Calculated properties

Within MACE-MPA-0 (machine-learned potential), HgPb3Se2Te2 [Cmmm] is found to have a volume of the unit cell of 507.7 Å³, a number of atoms in the cell of 16 and a volume per atom of 31.73 Å³.

YZr4N4 [C2/m, no. 12] was studied in r²SCAN+rVV10, where its unit cell volume (Z = 2) equals 250.2 Å³ and its volume per atom equals 13.90 Å³.

Mg2TaAlB8 [P6/mmm] was studied in MS0, where its volume of the conventional unit cell (Z = 1) equals 109.5 Å³ and its volume per atom equals 9.121 Å³.

calcium orthostannate (Ca2SnO4) [Pbam, no. 55] was studied in PBEsol, where its conventional cell volume equals 181.1 Å³ and its number of formula units Z equals 2.

Ce3V2N6 [I4/mmm, no. 139] was studied in r2SCAN, where its volume of the unit cell (22 atoms) equals 283.1 Å³.

Within PET-MAD-S 1.6 (machine-learned potential), YScF6 [Fm-3m, no. 225] is found to have a volume of the unit cell of 588.1 Å³ and a number of atoms in the cell of 32.

Sr2MgH6 [P-3m1] was studied in M06-SX, where its volume of the unit cell equals 111.2 Å³ and its number of formula units Z equals 1.

Within r2SCAN, CsMnIrH6 [P312, no. 149] is found to have a unit cell volume of 129.0 Å³ and a number of atoms in the cell of 9.

Within r²SCAN+rVV10, CsLuAgSe3 [Cmcm, no. 63] is found to have a unit cell volume (Z = 4) of 689.8 Å³.

CoAu7 [I4/mmm, no. 139] was studied in SevenNet-0 (machine-learned potential) (remark: doubtful), where its conventional cell volume equals 279.1 Å³ and its number of formula units Z equals 2.

Nb2Mn [I4/mmm, no. 139] was studied in PBEsol, where its conventional cell volume (Z = 2) equals 90.92 Å³.

Within r2SCAN, Dy3Co6Sn5 [Immm, no. 71] is found to have a cell volume V (28 atoms) of 517.4 Å³.

Within rev-vdW-DF2, B1 zirconium carbide is found to have a unit cell volume of 103.1 Å³ and a number of atoms in the cell of 8.

Within r²SCANh, CaYbHf2O6 [Pmn21] is found to have a volume of the conventional unit cell of 253.8 Å³ and a number of formula units Z of 2.

Within PBEsol, Al5B2P2Sb5 [R3m, no. 160] is found to have a conventional cell volume (hexagonal axes) of 987.3 Å³ and a number of atoms in the cell of 42.

Ti3Nb3GeSi2 [P-62m, no. 189] was studied in PBEsol, where its unit-cell volume equals 141.5 Å³ and its number of atoms in the cell equals 9.